compound	space group	case	method	volume per atom [Å^3/atom]
Tm<sub>2</sub>PdGe	P2<sub>1</sub>/m, #11	-	r²SCAN	21.8
Li<sub>2</sub>PbGeO<sub>4</sub>	I-42m, #121	-	HSE06+D3	11.7
Ti<sub>2</sub>Nb<sub>2</sub>MoNi	P4mm, #99	-	SevenNet-l3i5 (machine-learned potential)	16.1
Mg2ZnN2	C2/m	-	r2SCAN+D3(BJ)	13.0
Hf<sub>2</sub>GeAs<sub>3</sub>	P-4m2, #115	-	GGA-PBEsol	18.2
CaAu<sub>8</sub>Sn<sub>3</sub>	R3m, #160	-	r²SCAN	20.8
NiIn2	Fm-3m	+2% biaxial strain in the (001) plane	GGA-PBEsol	19.7
C<sub>6</sub>H<sub>10</sub>CuN<sub>2</sub>O<sub>6</sub>S	P-1, #2	-	r2SCAN+rVV10	9.9